Computed values

| compound | symmetry | case | theory | remark | result |
|---|---|---|---|---|---|
| luzonite-type InGa3P4 | - | Si substitutional on Ga (Si_Ga) | r2SCAN with HSE06 band edges | - | (+/0) charge transition level above the VBM 2.03 eV; (+/0) charge transition level below the CBM 0.02 eV |
| orthorhombic Y3ScO6 | Cmc21, orthorhombic | vacant O site (Vac_O), 8b (0.16, 0.01, 0.27) | DD-RSH-CAM | - | (-/2-) charge transition level above the VBM 6.56 eV |
| nowackiite (Cu6Zn3As4S12) | - | Co substitutional on Zn (Co_Zn) | HSE06 | - | (0/-) charge transition level above the VBM 1.18 eV; (0/-) charge transition level below the CBM 0.46 eV |
| cubic TiFeIrAl | F-43m, cubic | vacant Ti site (Vac_Ti) | r2SCAN with HSE06 band edges | - | (2-/4-) charge transition level above the VBM 1.10 eV; (2-/4-) charge transition level below the CBM 0.52 eV |
| h-BN | P63/mmc, hexagonal | boron–nitrogen divacancy (Vac_B–Vac_N) | PBE0 | the host may rearrange around v_B–v_N(-2) | (-/2-) charge transition level above the VBM 4.48 eV |
| orthorhombic Mg2GaSbN4 | Pmn21, orthorhombic | Fe substitutional on Mg (Fe_Mg) | r2SCAN with HSE06 band edges | - | (2+/+) charge transition level above the VBM 0.14 eV; (2+/+) charge transition level below the CBM 2.50 eV; (+/0) charge transition level above the VBM 2.24 eV |
| monoclinic GaNbO4 | C2/m, monoclinic | vacant O site (Vac_O), 4i Wyckoff site with reduced coordinates (0.14, 0, 0.02) | r2SCAN with HSE06 band edges | - | (2+/0) charge transition level above the VBM 3.40 eV; (2+/0) charge transition level below the CBM 1.72 eV; (0/-) charge transition level above the VBM 4.07 eV |
| 3C-GaP | - | vacant P site (Vac_P) | r2SCAN with HSE06 band edges | further charges may be stable | (+/0) charge transition level above the VBM 1.19 eV; (+/0) charge transition level below the CBM 1.08 eV; (0/-) charge transition level above the VBM 1.36 eV; (0/-) charge transition level below the CBM 0.91 eV; (-/2-) charge transition level above the VBM 1.70 eV; (-/2-) charge transition level below the CBM 0.57 eV |
| rhombohedral Al4C3 | - | C interstitial (C_i) | r2SCAN with HSE06 band edges | - | (4+/2+) charge transition level above the VBM 0.08 eV; (4+/2+) charge transition level below the CBM 2.08 eV; (2+/+) charge transition level above the VBM 0.34 eV; (2+/+) charge transition level below the CBM 1.82 eV; (+/0) charge transition level above the VBM 0.92 eV; (+/0) charge transition level below the CBM 1.24 eV |
| tetragonal Zn2TeSe | P-4m2, tetragonal | Ni substitutional on Zn (Ni_Zn) | HSE06 | - | (0/-) charge transition level above the VBM 1.40 eV; (0/-) charge transition level below the CBM 0.59 eV |
| trigonal BaAg2MgV2O8 | P-3, trigonal | H at an interstitial site (H_i) | HSE06 | - | (+/0) charge transition level above the VBM 2.58 eV; (+/0) charge transition level below the CBM 1.84 eV |
| tetragonal BaSr2F6 | I4/mmm, tetragonal | Li substitutional on Sr (Li_Sr) | r2SCAN with HSE06 band edges | further charges may be stable | (0/-) charge transition level above the VBM 2.75 eV; (0/-) charge transition level below the CBM 5.91 eV |